First-principles data

compound  symmetry  method  remark  result
orthorhombic AgAsS$_{3}$  Pnma, orthorhombic  r2SCAN+rVV10 shifted to the HSE06 gap  -  calculated energy difference ΔE (absorption onset minus band gap) 0.05 eV; direct absorption onset at α = 10 μm⁻¹ 2.69 eV; optical absorption coefficient for vertical transitions at a wavelength of 589 nm 0.00 per μm; ideal PCE at 0.5 μm absorber thickness (direct transitions only) 19.0 %
Ga1 La3 O1 S5  Pnma, #62  r2SCAN shifted to the HSE06 gap  -  calculated energy difference ΔE (absorption onset minus band gap) 0.63 eV; direct absorption onset at α = 10 μm⁻¹ 3.76 eV; optical absorption coefficient for vertical transitions at a wavelength of 589 nm 0.00 per μm; ideal PCE at 0.5 μm absorber thickness (direct transitions only) 10.1 %
K2Eu(CO3)2  R-3m  r2SCAN shifted to the HSE06 gap  -  calculated energy difference ΔE (absorption onset minus band gap) 0.45 eV; direct absorption onset at α = 10 μm⁻¹ 3.91 eV; optical absorption coefficient for vertical transitions at a wavelength of 589 nm 0.00 per μm; ideal PCE at 0.5 μm absorber thickness (direct transitions only) 6.2 %
triclinic Ag$_{2}$AsHSe$_{4}$  P1, triclinic  r2SCAN shifted to the HSE06 gap  -  calculated energy difference ΔE (absorption onset minus band gap) 0.20 eV; direct absorption onset at α = 10 μm⁻¹ 1.92 eV; optical absorption coefficient for vertical transitions at a wavelength of 589 nm 19 per μm; ideal PCE at 0.5 μm absorber thickness (direct transitions only) 26.7 %
o-TmMnO$_{3}$  -  r2SCAN+U shifted to the HSE06 gap  4f levels left out  calculated energy difference ΔE (absorption onset minus band gap) 0.77 eV; direct absorption onset at α = 10 μm⁻¹ 2.96 eV; optical absorption coefficient for vertical transitions at a wavelength of 589 nm 0.026 per μm; ideal PCE at 0.5 μm absorber thickness (direct transitions only) 6.4 %
Co2(SO4)3  R-3c  r2SCAN+U shifted to the HSE06 gap  -  calculated energy difference ΔE (absorption onset minus band gap) 0.03 eV; direct absorption onset at α = 10 μm⁻¹ 2.45 eV; optical absorption coefficient for vertical transitions at a wavelength of 589 nm 0.00 per μm; ideal PCE at 0.5 μm absorber thickness (direct transitions only) 18.1 %
triclinic CrV$_{2}$O$_{6}$  P$\bar{1}$, triclinic  r2SCAN+U shifted to the HSE06 gap  -  calculated energy difference ΔE (absorption onset minus band gap) 0.03 eV; direct absorption onset at α = 10 μm⁻¹ 3.15 eV; optical absorption coefficient for vertical transitions at a wavelength of 589 nm 0.00 per μm; ideal PCE at 0.5 μm absorber thickness (direct transitions only) 11.6 %
Au3 K2 Rb1 Sb2  R-3m, #166  r2SCAN shifted to the HSE06 gap with spin–orbit coupling  -  calculated energy difference ΔE (absorption onset minus band gap) 0.12 eV; direct absorption onset at α = 10 μm⁻¹ 1.88 eV; optical absorption coefficient for vertical transitions at a wavelength of 589 nm 19 per μm; ideal PCE at 0.5 μm absorber thickness (direct transitions only) 28.9 %
monoclinic RbNa$_{2}$PtF$_{8}$  P2/m, monoclinic  r2SCAN shifted to the HSE06 gap  -  calculated energy difference ΔE (absorption onset minus band gap) 0.06 eV; direct absorption onset at α = 10 μm⁻¹ 4.86 eV; optical absorption coefficient for vertical transitions at a wavelength of 589 nm 0.00 per μm; ideal PCE at 0.5 μm absorber thickness (direct transitions only) 5.1 %
orthorhombic RbTl$_{4}$I$_{5}$  Immm, orthorhombic  r2SCAN shifted to the HSE06 gap with spin–orbit coupling  -  calculated energy difference ΔE (absorption onset minus band gap) 0.00 eV; direct absorption onset at α = 10 μm⁻¹ 3.16 eV; optical absorption coefficient for vertical transitions at a wavelength of 589 nm 0.00 per μm; ideal PCE at 0.5 μm absorber thickness (direct transitions only) 10.8 %
hexagonal GdHSe  P$\bar{6}$m2, hexagonal  r2SCAN shifted to the HSE06 gap  -  calculated energy difference ΔE (absorption onset minus band gap) 0.55 eV; direct absorption onset at α = 10 μm⁻¹ 3.36 eV; optical absorption coefficient for vertical transitions at a wavelength of 589 nm 0.00 per μm; ideal PCE at 0.5 μm absorber thickness (direct transitions only) 4.6 %
triclinic AgAuF$_{5}$  P$\bar{1}$, triclinic  r2SCAN shifted to the HSE06 gap  -  calculated energy difference ΔE (absorption onset minus band gap) 0.03 eV; direct absorption onset at α = 10 μm⁻¹ 2.51 eV; optical absorption coefficient for vertical transitions at a wavelength of 589 nm 0.00 per μm; ideal PCE at 0.5 μm absorber thickness (direct transitions only) 12.2 %
trigonal RbHgGa$_{2}$I$_{8}$  P$\bar{3}$, trigonal  r2SCAN+rVV10 shifted to the HSE06 gap  -  calculated energy difference ΔE (absorption onset minus band gap) 0.19 eV; direct absorption onset at α = 10 μm⁻¹ 0.73 eV; optical absorption coefficient for vertical transitions at a wavelength of 589 nm 2.8 per μm
Cu2S  Pnma  r2SCAN shifted to the HSE06 gap  -  calculated energy difference ΔE (absorption onset minus band gap) 0.92 eV; direct absorption onset at α = 10 μm⁻¹ 2.10 eV; optical absorption coefficient for vertical transitions at a wavelength of 589 nm 10 per μm; ideal PCE at 0.5 μm absorber thickness (direct transitions only) 10.3 %
monoclinic Li$_{3}$CoMn$_{2}$O$_{6}$  C2, monoclinic  r2SCAN+U shifted to the HSE06 gap  -  calculated energy difference ΔE (absorption onset minus band gap) 0.04 eV; direct absorption onset at α = 10 μm⁻¹ 2.78 eV; optical absorption coefficient for vertical transitions at a wavelength of 589 nm 0.00 per μm; ideal PCE at 0.5 μm absorber thickness (direct transitions only) 7.9 %
orthorhombic Ba$_{2}$FeS$_{3}$  Pnma, orthorhombic  r2SCAN+rVV10 shifted to the HSE06 gap  -  calculated energy difference ΔE (absorption onset minus band gap) 0.02 eV; direct absorption onset at α = 10 μm⁻¹ 2.64 eV; optical absorption coefficient for vertical transitions at a wavelength of 589 nm 0.00 per μm; ideal PCE at 0.5 μm absorber thickness (direct transitions only) 12.0 %